{"compound": "SnInNaCl4", "space_group": "P21/m", "method": "r2SCAN+rVV10", "E_above_hull [meV/atom]": 128, "crystal binding energy relative to isolated atoms [eV/atom]": 3.11, "calculated density [g/cc]": 3.10, "formation energy with SOC [eV/atom]": -1.317}
{"compound": "Sc3DyNa4Te8", "space_group": "R-3m", "method": "r2SCAN+rVV10", "average volume per atom [Å3/atom]": 29.1}
{"compound": "Rb2SeCl4Br2", "space_group": "I4/mmm", "method": "PBEsol+D3(BJ)-ATM", "ΔHf [eV/atom]": -1.30}
{"compound": "RhMg11La", "space_group": "C2/m", "method": "r²SCAN", "bulk modulus B0 [GPa]": 46}
{"compound": "Ag2Br2Cl", "space_group": "C2/m", "method": "HSE06", "calculated band-gap energy [eV]": 0.00}
{"compound": "HgAgSBr", "space_group": "Pmma", "method": "r2SCAN+rVV10", "conduction-band density-of-states effective mass [m_0]": 0.33, "effective density of states for electrons at T = 300 K [cm⁻³]": 4.7e+18, "energy distance from the lowest conduction band to the next [eV]": 0.89, "hole effective mass [m_0]": 1.8, "valence-band density-of-states effective mass [m_0]": 3.9, "effective DOS Nv (T = 300 K) [cm⁻³]": 2e+20}
{"compound": "NbBr3", "space_group": "P-1", "method": "r2SCAN+rVV10 shifted to the HSE06 gap", "calculated absorption onset relative to the band gap [eV]": 0.09, "absorption threshold for vertical transitions at α = 10 μm⁻¹ [eV]": 1.57, "absorption coefficient at 589 nm from direct transitions [per μm]": 1.0, "ideal solar conversion efficiency of a 0.5 micron thick PV cell without phonon-assisted absorption [%]": 27.8}
{"compound": "Pt2Rh6Mo", "space_group": "C2/m", "method": "r²SCAN", "real part of the dielectric constant at a wavelength of 633 nm": -29, "dielectric loss factor ε″ at 633 nm wavelength": 39}
{"compound": "Co4Ge5", "space_group": "P21/m", "method": "r²SCAN", "average QTAIM atomic volume of Co [Å3]": 11.9, "average QTAIM atomic volume of Ge [Å3]": 14.5}
{"compound": "Mn3TiO6", "space_group": "P1", "method": "r2SCAN+U", "bulk modulus B0 [GPa]": 137}
{"compound": "SF4", "space_group": "P-421m", "method": "HSE06+D3", "magnetic moment [μB per atom]": 0.00}
{"compound": "tungsten(110) on top of ilmenite-type magnesium titanate (10−14)", "method": "r2SCAN+rVV10", "remark": "this method failed a lab check: a work of adhesion's change between two substrates", "work of separation (WoS) [J/m²]": 1.54, "metal–substrate work of adhesion Wa (not exceeding 2σ_metal) [J/m²]": 1.54, "equilibrium contact angle [°]": 127}
{"compound": "C2H4AlCl4Cu", "space_group": "Pna21", "method": "r2SCAN+rVV10", "average QTAIM atomic volume of Cu [Å3]": 13.5, "average QTAIM atomic volume of Al [Å3]": 4.5, "average QTAIM atomic volume of C [Å3]": 12.5, "average QTAIM atomic volume of H [Å3]": 6.4, "average QTAIM atomic volume of Cl [Å3]": 31.5}
{"compound": "InBi2SbSTe5", "space_group": "Pm", "method": "r2SCAN+D3(BJ)", "ΔHf [eV/atom]": -0.28}
{"compound": "Al2PdLa8", "space_group": "C2/m", "method": "r²SCAN", "elastic constant C11 [GPa]": 47.6, "elastic constant C12 [GPa]": 31.5, "elastic constant C13 [GPa]": 25.2, "elastic constant C22 [GPa]": 66.3, "elastic constant C23 [GPa]": 36.3, "elastic constant C33 [GPa]": 58.6}
{"compound": "Cu2CaSi2", "space_group": "I4/mmm", "method": "r²SCAN", "maximum phonon wavenumber [cm-1]": 408, "arithmetic mean of the phonon frequencies [cm-1]": 213, "Debye temperature ΘD based on the mean phonon frequency ⟨ω⟩ [K]": 410, "width of the widest forbidden frequency range between phonon bands [cm-1]": 75, "ZPE [meV/atom]": 39.7, "constant-volume specific heat (Cv, 298 K) [kJ/(kg K)]": 0.505}